Simulation summary

Compound, Symmetry, Method, Remark, Result
Mn4Ni15Zn, P4/mmm, r2SCAN, -, unit cell volume 222.6 Å³; number of formula units Z 1; volume per atom 11.13 Å³
barium tungsten molybdenum oxide (Ba2WMoO8), "I-4, No. 82", r2SCAN, -, unit cell volume 403.2 Å³; number of atoms in the cell 24; volume per atom 16.80 Å³
chalcopyrite cadmium germanium arsenide, "I-42d, No. 122", r²SCAN+rVV10, -, unit cell volume (Z = 4) 398.9 Å³
CsPO3 (cesium metaphosphate), "C222_1, No. 20", r²SCAN0, -, unit cell volume 382.4 Å³; number of formula units Z 4
Ni3Cu2Al5 intermetallic, "Cmmm, No. 65", EAM (force field), doubtful: it relaxed to a cell whose proportions differ from the given one's by over 8%, unit cell volume (20 atoms) 279.4 Å³
Sc3Ir2Hg3, P-62m, vdW-DF-cx, -, unit cell volume 152.1 Å³; number of atoms in the cell 8; volume per atom 19.02 Å³
CaSc2Se4, Fd-3m, r²SCAN+rVV10, -, unit cell volume 1517 Å³; number of formula units Z 8
ZrCo5, F-43m, HSE06, -, unit cell volume 320.6 Å³; number of atoms in the cell 24